{"compound": "Ti3C2N", "space_group": "Immm", "method": "r2SCAN", "colour CIELAB (L*)": 67, "colour CIELAB (a*)": 0.00, "colour CIELAB (b*)": -6, "colour CIELAB (C*)": 6}
{"compound": "SrPd4Au8", "space_group": "I4/mmm", "method": "r2SCAN", "colour CIELAB (L*)": 77, "colour CIELAB (a*)": 0.00, "colour CIELAB (b*)": 3, "colour CIELAB (C*)": 3}
{"compound": "Sc4PdCu2Zn", "space_group": "R-3m", "method": "r2SCAN", "colour CIELAB (L*)": 69, "colour CIELAB (a*)": 2, "colour CIELAB (b*)": 9, "colour CIELAB (C*)": 9}
{"compound": "Mg1 Pd4 Sc2 Y1", "space_group": "R-3m, rhombohedral", "method": "r2SCAN", "colour CIELAB (L*)": 73, "colour CIELAB (a*)": 5, "colour CIELAB (b*)": 11, "colour CIELAB (C*)": 12}
{"compound": "Y5Mg4Ga", "space_group": "P4/mmm", "method": "r2SCAN", "colour CIELAB (L*)": 78, "colour CIELAB (a*)": 1, "colour CIELAB (b*)": 0.00, "colour CIELAB (C*)": 1}
{"compound": "Ca4AuZn3", "space_group": "Pmm2", "method": "r2SCAN", "colour CIELAB (L*)": 86, "colour CIELAB (a*)": 4, "colour CIELAB (b*)": 8, "colour CIELAB (C*)": 9}
{"compound": "La2Pt4Al3Ge", "space_group": "P-4m2", "method": "r2SCAN", "colour CIELAB (L*)": 77, "colour CIELAB (a*)": 3, "colour CIELAB (b*)": 3, "colour CIELAB (C*)": 5}
{"compound": "Bi2 Ru1 Sn6", "space_group": "P-62m, hexagonal", "method": "r2SCAN+rVV10", "colour CIELAB (L*)": 84, "colour CIELAB (a*)": 1, "colour CIELAB (b*)": -1, "colour CIELAB (C*)": 2}
{"compound": "RbKIn2Pb2", "space_group": "P4mm", "method": "r2SCAN", "colour CIELAB (L*)": 70, "colour CIELAB (a*)": 6, "colour CIELAB (b*)": -13, "colour CIELAB (C*)": 14}
{"compound": "V3C2P", "space_group": "P63/mmc", "method": "r2SCAN", "colour CIELAB (L*)": 77, "colour CIELAB (a*)": 7, "colour CIELAB (b*)": 5, "colour CIELAB (C*)": 8}
{"compound": "Hf1 Mg3 Rh4", "space_group": "R-3m, rhombohedral", "method": "r2SCAN", "colour CIELAB (L*)": 77, "colour CIELAB (a*)": 4, "colour CIELAB (b*)": 3, "colour CIELAB (C*)": 5}
{"compound": "Al3 Cu2", "space_group": "P-3m1, trigonal", "method": "r2SCAN", "colour CIELAB (L*)": 81, "colour CIELAB (a*)": 1, "colour CIELAB (b*)": -2, "colour CIELAB (C*)": 2}
{"compound": "Ag1 Ga2 S4", "space_group": "P-42m, tetragonal", "method": "r2SCAN", "colour CIELAB (L*)": 39, "colour CIELAB (a*)": 4, "colour CIELAB (b*)": -7, "colour CIELAB (C*)": 8}
{"compound": "La2 Mg1 N1 Sn1", "space_group": "P4/mmm, tetragonal", "method": "r2SCAN", "colour CIELAB (L*)": 71, "colour CIELAB (a*)": 4, "colour CIELAB (b*)": -2, "colour CIELAB (C*)": 4}
{"compound": "Pd1 Si2 Sr1 Zn1", "space_group": "I-4m2, tetragonal", "method": "r2SCAN", "colour CIELAB (L*)": 69, "colour CIELAB (a*)": -3, "colour CIELAB (b*)": -4, "colour CIELAB (C*)": 5}
{"compound": "Ir2 Ni1 Sc3", "space_group": "Cmmm, orthorhombic", "method": "r2SCAN", "colour CIELAB (L*)": 72, "colour CIELAB (a*)": 7, "colour CIELAB (b*)": 13, "colour CIELAB (C*)": 15}